tetragonal Sc2TaAl9 in P4/mmm was studied in r2SCAN, where its colour CIELAB (L*) equals 78, its colour CIELAB (a*) equals 1, its colour CIELAB (b*) equals 1 and its colour CIELAB (C*) equals 1.
tetragonal YTi4Ir5 in P4/mmm was studied in r2SCAN, where its colour CIELAB (L*) equals 75, its colour CIELAB (a*) equals 2, its colour CIELAB (b*) equals -2 and its colour CIELAB (C*) equals 3.
cubic ErAuPb in F-43m was studied in r2SCAN, where its colour CIELAB (L*) equals 80, its colour CIELAB (a*) equals -1, its colour CIELAB (b*) equals 3 and its colour CIELAB (C*) equals 3.
Within r2SCAN, IrTe2 in Pa-3 is found to have a colour CIELAB (L*) of 71, a colour CIELAB (a*) of -3, a colour CIELAB (b*) of -4 and a colour CIELAB (C*) of 5.
cubic HfMoMn4 in F-43m was studied in r2SCAN, where its colour CIELAB (L*) equals 79, its colour CIELAB (a*) equals 0.00, its colour CIELAB (b*) equals 0.00 and its colour CIELAB (C*) equals 0.00.
Ca2NiIn3 in Pmm2 was studied in r2SCAN, where its colour CIELAB (L*) equals 84, its colour CIELAB (a*) equals -6, its colour CIELAB (b*) equals 12 and its colour CIELAB (C*) equals 13.
Within r2SCAN, orthorhombic SrCa4Ir in Immm is found to have a colour CIELAB (L*) of 78, a colour CIELAB (a*) of -1, a colour CIELAB (b*) of 13 and a colour CIELAB (C*) of 13.
La4Pd2Ag5 in P2/m was studied in r2SCAN, where its colour CIELAB (L*) equals 76, its colour CIELAB (a*) equals 3, its colour CIELAB (b*) equals 7 and its colour CIELAB (C*) equals 8.
Within r2SCAN, tetragonal CaIrPdGe2 in I-4m2 is found to have a colour CIELAB (L*) of 75, a colour CIELAB (a*) of 0.00, a colour CIELAB (b*) of 12 and a colour CIELAB (C*) of 12.
Co3PdAl4 in P4/mmm was studied in r2SCAN, where its colour CIELAB (L*) equals 72, its colour CIELAB (a*) equals 0.00, its colour CIELAB (b*) equals 8 and its colour CIELAB (C*) equals 8.
Within r2SCAN, orthorhombic Y6Pd2Al in Immm is found to have a colour CIELAB (L*) of 79, a colour CIELAB (a*) of -3, a colour CIELAB (b*) of 3 and a colour CIELAB (C*) of 4.
orthorhombic Ca3Pd2Ge7 in Cmmm was studied in r2SCAN, where its colour CIELAB (L*) equals 81, its colour CIELAB (a*) equals 3, its colour CIELAB (b*) equals 6 and its colour CIELAB (C*) equals 7.
tetragonal MoNi6Zn in P4/mmm was studied in r2SCAN, where its colour CIELAB (L*) equals 86, its colour CIELAB (a*) equals 0.00, its colour CIELAB (b*) equals 1 and its colour CIELAB (C*) equals 1.
Within r2SCAN, tetragonal MgNiGe2 in P4/nmm is found to have a colour CIELAB (L*) of 79, a colour CIELAB (a*) of -3, a colour CIELAB (b*) of -3 and a colour CIELAB (C*) of 4.
Within r2SCAN, Fe3Rh in P4/mmm is found to have a colour CIELAB (L*) of 80, a colour CIELAB (a*) of -2, a colour CIELAB (b*) of -1 and a colour CIELAB (C*) of 3.
Within r2SCAN, In5Al in P4/mmm is found to have a colour CIELAB (L*) of 97, a colour CIELAB (a*) of 0.00, a colour CIELAB (b*) of 0.00 and a colour CIELAB (C*) of 0.00.